Simulation summary

r2SCAN with HSE06 band edges gives Mg vacancy in SrLaMgTaO6 [Pc] (in the growth that favours it most) a formation energy E_f of the defect with charge +1 for a Fermi level at the top of the valence band of 3.44 eV, a formation energy E_f of the defect with charge 0 for a Fermi level at the top of the valence band of 4.94 eV and a formation energy E_f of the defect with charge -1 for a Fermi level at the top of the valence band of 5.71 eV.
r2SCAN+rVV10 with HSE06 band edges gives a carbon substitutional on arsenic in MgIn2SnAs4 [I-42m] (in the growth environment that most promotes this defect) a formation energy E_f of the defect with charge 0 for a Fermi level at the top of the valence band of 3.41 eV and a formation energy E_f of the defect with charge -1 for a Fermi level at the top of the valence band of 3.44 eV.
r2SCAN+rVV10 with HSE06 band edges gives a cadmium-site vacancy in CdBeTe2 [I-42d] (in the growth environment that most promotes this defect) a formation energy E_f of the defect with charge +2 for a Fermi level at the top of the valence band of 1.83 eV, a formation energy E_f of the defect with charge -1 for a Fermi level at the top of the valence band of 2.02 eV and a formation energy E_f of the defect with charge -2 for a Fermi level at the top of the valence band of 2.89 eV.
r2SCAN with HSE06 band edges gives a chlorine substitutional on oxygen in rutile SnO2 (in the growth environment that most promotes this defect) (remark: further charges may be stable) a formation energy E_f of the defect with charge 0 for a Fermi level at the top of the valence band of 2.78 eV.
r2SCAN with HSE06 band edges predicts that interstitial Sc in Ba3Sc4O9 [R-3m] (in the growth that favours it most) (remark: further charges may be stable) has a formation energy E_f of the defect with charge +3 for a Fermi level at the top of the valence band of -6.42 eV, a formation energy E_f of the defect with charge 0 for a Fermi level at the top of the valence band of 6.35 eV and a formation energy E_f of the defect with charge -1 for a Fermi level at the top of the valence band of 10.78 eV.
r2SCAN+rVV10 with HSE06 band edges gives a nitrogen-site vacancy in h-BN [P63/mmc] (in the growth environment that most promotes this defect) (remark: The perfect crystal gains by a distortion that a defect or a carrier set off in another calculation, so it is probably unstable at 0 K, and these numbers are for the undistorted form) a formation energy E_f of the defect with charge +1 for a Fermi level at the top of the valence band of 2.08 eV, a formation energy E_f of the defect with charge 0 for a Fermi level at the top of the valence band of 5.25 eV and a formation energy E_f of the defect with charge -1 for a Fermi level at the top of the valence band of 9.53 eV.
r2SCAN+rVV10 with HSE06 band edges predicts that a fluorine substitutional on tellurium in Mg2ZnTe3 [Cc] (at (0.38, 0.08, 0.14) on Wyckoff site 4a, growth optimized to form this defect) has a formation energy E_f of the defect with charge +1 for a Fermi level at the top of the valence band of 0.36 eV, a formation energy E_f of the defect with charge -1 for a Fermi level at the top of the valence band of 4.00 eV, a formation energy E_f of the defect with charge -2 for a Fermi level at the top of the valence band of 7.14 eV and a formation energy E_f of the defect with charge -3 for a Fermi level at the top of the valence band of 10.16 eV.
r2SCAN with HSE06 band edges gives germanium on the yttrium site in Y3CuGeSe7 [P63] (in the growth environment that most promotes this defect) (remark: further charges may be stable) a formation energy E_f of the defect with charge +1 for a Fermi level at the top of the valence band of 1.90 eV, a formation energy E_f of the defect with charge 0 for a Fermi level at the top of the valence band of 1.34 eV and a formation energy E_f of the defect with charge -1 for a Fermi level at the top of the valence band of 1.72 eV.